First-principles data

crystal, symmetry, case, theory, result
Pd2Cu2Sb, R-3m, 121Sb Mössbauer spectrum, r2SCAN meta-GGA, Sb Mössbauer shift δ (w.r.t. InSb) 1.40 mm/s; antimony nuclear quadrupole coupling e²Qq -3.21 mm/s; zz component of the Sb electric-field-gradient tensor in its principal axis system 7.31 ×10²¹ V/m²; Sb-site field-gradient asymmetry parameter 0.00
RhZr₅Sb₃, "P6₃/mcm, #193", recoil-free γ-ray resonance absorption by antimony-121, r2SCAN meta-GGA, Sb Mössbauer shift δ (w.r.t. InSb) 1.81 mm/s; antimony nuclear quadrupole coupling e²Qq -2.40 mm/s; zz component of the Sb electric-field-gradient tensor in its principal axis system 5.47 ×10²¹ V/m²; Sb-site field-gradient asymmetry parameter 0.13
Pd₆Sr₂SiSb, "C2/m, #12", recoil-free γ-ray resonance absorption by antimony-121, r2SCAN meta-GGA, Sb Mössbauer shift δ (w.r.t. InSb) 2.25 mm/s; antimony nuclear quadrupole coupling e²Qq -4.28 mm/s; zz component of the Sb electric-field-gradient tensor in its principal axis system 9.75 ×10²¹ V/m²; Sb-site field-gradient asymmetry parameter 0.32
HgK₂Rb₂Sb₂, "R3̄m, #166", recoil-free γ-ray resonance absorption by antimony-121, r2SCAN+rVV10, Sb Mössbauer shift δ (w.r.t. InSb) 0.49 mm/s; antimony nuclear quadrupole coupling e²Qq -10.40 mm/s; zz component of the Sb electric-field-gradient tensor in its principal axis system 23.7 ×10²¹ V/m²; Sb-site field-gradient asymmetry parameter 0.00
RuNiBa₃SbO₉, "P3̄m1, #164", recoil-free γ-ray resonance absorption by antimony-121, r2SCAN meta-GGA, Sb Mössbauer shift δ (w.r.t. InSb) 7.60 mm/s; antimony nuclear quadrupole coupling e²Qq -0.41 mm/s; zz component of the Sb electric-field-gradient tensor in its principal axis system 0.94 ×10²¹ V/m²; Sb-site field-gradient asymmetry parameter 0.73
BiCaSrSbO₆, "P222, #16", recoil-free γ-ray resonance absorption by antimony-121, r2SCAN meta-GGA, Sb Mössbauer shift δ (w.r.t. InSb) 7.79 mm/s; antimony nuclear quadrupole coupling e²Qq -0.36 mm/s; zz component of the Sb electric-field-gradient tensor in its principal axis system 0.83 ×10²¹ V/m²; Sb-site field-gradient asymmetry parameter 0.64
Au₃Ca₂Sb, "Fmmm, #69", recoil-free γ-ray resonance absorption by antimony-121, r2SCAN meta-GGA, Sb Mössbauer shift δ (w.r.t. InSb) 0.67 mm/s; antimony nuclear quadrupole coupling e²Qq 7.07 mm/s; zz component of the Sb electric-field-gradient tensor in its principal axis system -16.1 ×10²¹ V/m²; Sb-site field-gradient asymmetry parameter 0.08
Ba2Rh4Sn3Sb, P-4m2, 121Sb Mössbauer spectrum, r2SCAN meta-GGA, Sb Mössbauer shift δ (w.r.t. InSb) 1.04 mm/s; antimony nuclear quadrupole coupling e²Qq 6.79 mm/s; zz component of the Sb electric-field-gradient tensor in its principal axis system -15.5 ×10²¹ V/m²; Sb-site field-gradient asymmetry parameter 0.00
InNaRb₂Sb₂, "Ibam, #72", recoil-free γ-ray resonance absorption by antimony-121, r2SCAN+rVV10, Sb Mössbauer shift δ (w.r.t. InSb) 0.51 mm/s; antimony nuclear quadrupole coupling e²Qq 10.15 mm/s; zz component of the Sb electric-field-gradient tensor in its principal axis system -23.1 ×10²¹ V/m²; Sb-site field-gradient asymmetry parameter 0.02
RhRb₄SbCl₁₂, "P4/mmm, #123", recoil-free γ-ray resonance absorption by antimony-121, r2SCAN+rVV10, Sb Mössbauer shift δ (w.r.t. InSb) 4.16 mm/s; antimony nuclear quadrupole coupling e²Qq 0.03 mm/s; zz component of the Sb electric-field-gradient tensor in its principal axis system -0.062 ×10²¹ V/m²; Sb-site field-gradient asymmetry parameter 0.00
Y3Sb, P42/n, 121Sb Mössbauer spectrum, r2SCAN+rVV10, Sb Mössbauer shift δ (w.r.t. InSb) 1.91 mm/s
Hf₂Pb₄Sb₂O₁₃, "Imm2, #44", recoil-free γ-ray resonance absorption by antimony-121, r2SCAN meta-GGA, Sb Mössbauer shift δ (w.r.t. InSb) 8.44 mm/s; antimony nuclear quadrupole coupling e²Qq -3.44 mm/s; zz component of the Sb electric-field-gradient tensor in its principal axis system 7.84 ×10²¹ V/m²; Sb-site field-gradient asymmetry parameter 0.12
CoNi2Sb6, P-31m, 121Sb Mössbauer spectrum, r2SCAN meta-GGA, Sb Mössbauer shift δ (w.r.t. InSb) -0.74 mm/s; antimony nuclear quadrupole coupling e²Qq -8.59 mm/s; zz component of the Sb electric-field-gradient tensor in its principal axis system 19.6 ×10²¹ V/m²; Sb-site field-gradient asymmetry parameter 0.40
Pd₆La₂Sb₃, "P6̄2m, #189", recoil-free γ-ray resonance absorption by antimony-121, r2SCAN meta-GGA, Sb Mössbauer shift δ (w.r.t. InSb) 1.82 mm/s; antimony nuclear quadrupole coupling e²Qq 1.31 mm/s; zz component of the Sb electric-field-gradient tensor in its principal axis system -2.99 ×10²¹ V/m²; Sb-site field-gradient asymmetry parameter 0.94
Ni₂SbTe, "Pbcm, #57", recoil-free γ-ray resonance absorption by antimony-121, r2SCAN meta-GGA, Sb Mössbauer shift δ (w.r.t. InSb) -0.03 mm/s; antimony nuclear quadrupole coupling e²Qq -4.38 mm/s; zz component of the Sb electric-field-gradient tensor in its principal axis system 9.99 ×10²¹ V/m²; Sb-site field-gradient asymmetry parameter 0.20
Ag₂Ca₅Sb, "I4/mcm, #140", recoil-free γ-ray resonance absorption by antimony-121, r2SCAN meta-GGA, Sb Mössbauer shift δ (w.r.t. InSb) 1.06 mm/s; antimony nuclear quadrupole coupling e²Qq -0.77 mm/s; zz component of the Sb electric-field-gradient tensor in its principal axis system 1.75 ×10²¹ V/m²; Sb-site field-gradient asymmetry parameter 0.00
Bi₃Y₁₀Sb₃, "P6̄2m, #189", recoil-free γ-ray resonance absorption by antimony-121, r2SCAN+rVV10, Sb Mössbauer shift δ (w.r.t. InSb) 1.65 mm/s; antimony nuclear quadrupole coupling e²Qq -2.77 mm/s; zz component of the Sb electric-field-gradient tensor in its principal axis system 6.32 ×10²¹ V/m²; Sb-site field-gradient asymmetry parameter 0.26
MoSb₄O₁₂, "I4/mmm, #139", recoil-free γ-ray resonance absorption by antimony-121, r2SCAN meta-GGA, Sb Mössbauer shift δ (w.r.t. InSb) 8.33 mm/s; antimony nuclear quadrupole coupling e²Qq 6.07 mm/s; zz component of the Sb electric-field-gradient tensor in its principal axis system -13.8 ×10²¹ V/m²; Sb-site field-gradient asymmetry parameter 0.70
Ca₂Ba₂SbAsO, "I4mm, #107", recoil-free γ-ray resonance absorption by antimony-121, r2SCAN+rVV10, Sb Mössbauer shift δ (w.r.t. InSb) 1.58 mm/s; antimony nuclear quadrupole coupling e²Qq -1.12 mm/s; zz component of the Sb electric-field-gradient tensor in its principal axis system 2.56 ×10²¹ V/m²; Sb-site field-gradient asymmetry parameter 0.00
MgLa₂Sb₂, "P4/mbm, #127", recoil-free γ-ray resonance absorption by antimony-121, r2SCAN+rVV10, Sb Mössbauer shift δ (w.r.t. InSb) 1.14 mm/s; antimony nuclear quadrupole coupling e²Qq -5.87 mm/s; zz component of the Sb electric-field-gradient tensor in its principal axis system 13.4 ×10²¹ V/m²; Sb-site field-gradient asymmetry parameter 0.03
CdTlSb, Pnma, 121Sb Mössbauer spectrum, r2SCAN+rVV10, Sb Mössbauer shift δ (w.r.t. InSb) -0.34 mm/s; antimony nuclear quadrupole coupling e²Qq 0.91 mm/s
Ag₃Sc₃Sb₄, "I4̄3d, #220", recoil-free γ-ray resonance absorption by antimony-121, r2SCAN meta-GGA, Sb Mössbauer shift δ (w.r.t. InSb) 0.29 mm/s; antimony nuclear quadrupole coupling e²Qq 6.03 mm/s; zz component of the Sb electric-field-gradient tensor in its principal axis system -13.7 ×10²¹ V/m²; Sb-site field-gradient asymmetry parameter 0.00
MnNi₂SbO₆, "P1, #1", recoil-free γ-ray resonance absorption by antimony-121, r2SCAN meta-GGA, Sb Mössbauer shift δ (w.r.t. InSb) 7.03 mm/s; antimony nuclear quadrupole coupling e²Qq 4.25 mm/s; zz component of the Sb electric-field-gradient tensor in its principal axis system -9.68 ×10²¹ V/m²; Sb-site field-gradient asymmetry parameter 0.11
MgCaSrSbAs, "Cmc2₁, #36", recoil-free γ-ray resonance absorption by antimony-121, r2SCAN+rVV10, Sb Mössbauer shift δ (w.r.t. InSb) 1.50 mm/s; antimony nuclear quadrupole coupling e²Qq -3.49 mm/s; zz component of the Sb electric-field-gradient tensor in its principal axis system 7.97 ×10²¹ V/m²; Sb-site field-gradient asymmetry parameter 0.48
ZnPd₃Sb, "P2₁/m, #11", recoil-free γ-ray resonance absorption by antimony-121, r2SCAN meta-GGA, Sb Mössbauer shift δ (w.r.t. InSb) 1.00 mm/s; antimony nuclear quadrupole coupling e²Qq -4.53 mm/s; zz component of the Sb electric-field-gradient tensor in its principal axis system 10.3 ×10²¹ V/m²; Sb-site field-gradient asymmetry parameter 0.67